Calculations on the neutral point defect Vac_S in Nb2MgS4 (space group Pnnm) (4g site at (0.33, 0.87, 0), under S-rich conditions) with DFT (r2SCAN) yield a defect formation energy of 3.8 eV. Calculations on the neutral point defect Vac_Al in Al6Mn (space group Cmcm) (Wyckoff position 8f (0, 0.36, 0.1), in the Al-rich limit) with DFT (r2SCAN) yield a defect formation energy of 0.9 eV. With PET-OMat-S (machine-learned potential), we obtain for a neutral Tl vacancy in CaTl2Br4 (space group P-1) (35-atom cell, from the pure elements) a defect formation energy of 1.4 eV. With hybrid DFT (HSE06), we obtain for a neutral Pb vacancy (next to 3 S and 3 Se) in Pb3SSe2 (space group P21/m) (24-atom cell, from the pure elements) (remark: doubtful: it includes the strain energy of another functional's geometry) a defect formation energy of 2.8 eV.